Ta2Mg3O8 [C2/c] (absolute temperature 600 K) was studied in r2SCAN, where its Λ_median of heat-carrying phonons equals 20 nm, its median speed of heat-carrying phonons equals 2.5 km s⁻¹ and its κ-weighted median phonon relaxation time equals 7.4 ps.

Al4CO4 [Cmc2_1] (absolute temperature 300 K) was studied in r2SCAN, where its Λ_median of heat-carrying phonons equals 200 nm, its median speed of heat-carrying phonons equals 4.6 km s⁻¹ and its κ-weighted median phonon relaxation time equals 41 ps.

Within r2SCAN+U, LaCoIrO6 [P312] (at 300 K) is found to have a Λ_median of heat-carrying phonons of 18 nm, a median speed of heat-carrying phonons of 2.5 km s⁻¹ and a κ-weighted median phonon relaxation time of 7.8 ps.

Ba3NbAs3O [Pnma] (at 300 K) was studied in r2SCAN+rVV10, where its Λ_median of heat-carrying phonons equals 23 nm, its median speed of heat-carrying phonons equals 1.7 km s⁻¹ and its κ-weighted median phonon relaxation time equals 11 ps.

Within r2SCAN, D0a Pt3Nb (absolute temperature 600 K) is found to have a Λ_median of heat-carrying phonons of 7.8 nm, a median speed of heat-carrying phonons of 2.0 km s⁻¹ and a κ-weighted median phonon relaxation time of 3.8 ps.

Within r2SCAN, WTa [Fd-3m] (absolute temperature 300 K) is found to have a Λ_median of heat-carrying phonons of 130 nm, a median speed of heat-carrying phonons of 2.4 km s⁻¹ and a κ-weighted median phonon relaxation time of 48 ps.

CaGeO3 perovskite [Pnma] (at 600 K) was studied in r2SCAN, where its Λ_median of heat-carrying phonons equals 13 nm, its median speed of heat-carrying phonons equals 4.1 km s⁻¹ and its κ-weighted median phonon relaxation time equals 3.0 ps.

In2Ra3O5Cl2 [I4/mmm] (absolute temperature 300 K) was studied in r2SCAN, where its Λ_median of heat-carrying phonons equals 20 nm, its median speed of heat-carrying phonons equals 1.9 km s⁻¹ and its κ-weighted median phonon relaxation time equals 12 ps.

Ca2MnRhO6 [P21/m] (at 600 K) was studied in r2SCAN+U, where its Λ_median of heat-carrying phonons equals 13 nm, its median speed of heat-carrying phonons equals 3.8 km s⁻¹ and its κ-weighted median phonon relaxation time equals 2.8 ps.

Within r2SCAN+U, NiPdV2O8 [P-3m1] (at 300 K) is found to have a Λ_median of heat-carrying phonons of 38 nm, a median speed of heat-carrying phonons of 3.0 km s⁻¹ and a κ-weighted median phonon relaxation time of 10 ps.

Within r2SCAN+U, Pt2Co2O7 [Fd-3m] (absolute temperature 300 K) is found to have a Λ_median of heat-carrying phonons of 40 nm, a median speed of heat-carrying phonons of 3.2 km s⁻¹ and a κ-weighted median phonon relaxation time of 9.9 ps.

FeZnP2O7 [P-1] (absolute temperature 300 K) was studied in r2SCAN+U, where its Λ_median of heat-carrying phonons equals 8.4 nm, its median speed of heat-carrying phonons equals 2.8 km s⁻¹ and its κ-weighted median phonon relaxation time equals 2.9 ps.

Within r2SCAN+rVV10, InYSeS [R3m] (absolute temperature 300 K) is found to have a Λ_median of heat-carrying phonons of 4.5 nm, a median speed of heat-carrying phonons of 1.8 km s⁻¹ and a κ-weighted median phonon relaxation time of 3.5 ps.

La2BaO4 [Cmcm] (absolute temperature 300 K) was studied in r2SCAN, where its Λ_median of heat-carrying phonons equals 9.8 nm, its median speed of heat-carrying phonons equals 2.4 km s⁻¹ and its κ-weighted median phonon relaxation time equals 4.4 ps.

Within r2SCAN, PbK2O3 [P6_3/mcm] (absolute temperature 300 K) is found to have a Λ_median of heat-carrying phonons of 29 nm, a median speed of heat-carrying phonons of 2.6 km s⁻¹ and a κ-weighted median phonon relaxation time of 10 ps.

NiAs-type SnCu (absolute temperature 300 K) was studied in r2SCAN, where its Λ_median of heat-carrying phonons equals 21 nm, its median speed of heat-carrying phonons equals 1.9 km s⁻¹ and its κ-weighted median phonon relaxation time equals 9.3 ps.